{"compound": "rhombohedral Zn3Mg2SSe4", "space_group": "R3m, rhombohedral", "method": "DFT (PBEsol)", "low-frequency dielectric constant": 8.9}
{"compound": "rhombohedral InLaTe2", "space_group": "R3m, rhombohedral", "system": "+1% [11-20] uniaxial strain", "method": "r2SCAN meta-GGA", "low-frequency dielectric constant": 28.8}
{"compound": "α-V2CoO6", "space_group": "C2/m, monoclinic", "method": "r2SCAN+U, with HSE06's ε∞", "low-frequency dielectric constant": 14.0}
{"compound": "orthorhombic InI", "space_group": "Cmcm, orthorhombic", "method": "r2SCAN and r2SCAN+rVV10", "low-frequency dielectric constant": 44.5, "experiment": "static permittivity 26 (orthorhombic, 298 K)"}
{"compound": "Li3TaO4", "space_group": "C2/m", "system": "-1% biaxial strain in the (001) plane", "method": "r2SCAN meta-GGA", "low-frequency dielectric constant": 29.2}
{"compound": "monoclinic Au2RbCs3AsP", "space_group": "Pm, monoclinic", "method": "r2SCAN meta-GGA", "remark": "doubtful", "low-frequency dielectric constant": 13.1}
{"compound": "triclinic AlPS2Se2", "space_group": "P1, triclinic", "method": "DFT (PBEsol)", "low-frequency dielectric constant": 8.9}
{"compound": "monoclinic MnMgF4", "space_group": "P2_1/c, monoclinic", "method": "r2SCAN+U and HSE06", "low-frequency dielectric constant": 6.5}
{"compound": "orthorhombic Pb2OClF", "space_group": "Cmme, orthorhombic", "method": "r2SCAN meta-GGA", "low-frequency dielectric constant": 24.0}
{"compound": "orthorhombic La2SeS2", "space_group": "Immm, orthorhombic", "method": "r2SCAN and r2SCAN+rVV10", "low-frequency dielectric constant": 12.8}
{"compound": "monoclinic RuMgLaSrO6", "space_group": "Pc, monoclinic", "method": "r2SCAN, with HSE06's ε∞", "low-frequency dielectric constant": 21.5}
{"compound": "Cs2NaErF6", "space_group": "Fm-3m", "method": "r2SCAN meta-GGA", "low-frequency dielectric constant": 7.4}